Calculated properties

Ba₃AgN [P6₃/mmc, hexagonal] was studied in r²SCAN, where its volume of the conventional unit cell equals 346.2 Å³ and its number of formula units Z equals 2. Ca₅Ge₃H [I4/mcm, tetragonal] was studied in PBE+D3(BJ), where its unit cell volume (36 atoms) equals 852.4 Å³. NiLuAs [P6₃/mmc, hexagonal] was studied in HSE06, where its volume of the unit cell (6 atoms) equals 103.2 Å³. SnPb₃SeTe₂S [Fmm2, orthorhombic] was studied in PBEsol, where its unit cell volume (Z = 8) equals 1893 Å³. MnNb₅ [P4/mmm, tetragonal] was studied in PBEsol, where its cell volume (6 atoms) equals 97.43 Å³. Within RPBE, MoW₂Nb [Pmmm, orthorhombic] is found to have a cell volume (Z = 1) of 66.70 Å³. Sc₃B₂N₅ [I4/mmm, tetragonal] was studied in PBEsol, where its cell volume V equals 198.6 Å³, its number of formula units Z equals 2 and its volume per atom equals 9.930 Å³. Within MACE-MPA-0+D3(BJ) (machine-learned potential), C₈H₇BrO₂ [P-1, triclinic] (remark: doubtful: it relaxed to a cell whose proportions differ from the given one's by over 8%) is found to have a cell volume of 404.9 Å³ and a number of atoms in the cell of 36.